Computed values

formula, functional, remark, result
TbAsO₄(100) [I4₁/amd]/MoTe₂(0001) [P6₃/mmc], r2SCAN+rVV10, -, ideal work of separation 0.369 J/m2; shortest distance across the interface 3.16 Å; interface dipole barrier 0.122 eV
ZrRh₃(100) [Pm-3m]/Cu₂ZnSiTe₄(001) [I-42m], r2SCAN+rVV10, this method failed a lab check: work of separation, ideal work of separation 2.06 J/m2
Au(111) on a Pb-ended PbTiO₃(100) (tetragonal perovskite structure) substrate, r2SCAN+rVV10, this method failed a lab check: a work of adhesion's change between two substrates, ideal work of separation 0.680 J/m2; interfacial work of adhesion (bounded above by 2γ of the metal) 0.684 J/m2; wetting angle 116 deg
Pd(110) [Fm-3m]/LaYO₃(100) [Pnma], r2SCAN+rVV10, this method failed a lab check: work of separation, ideal work of separation 1.62 J/m2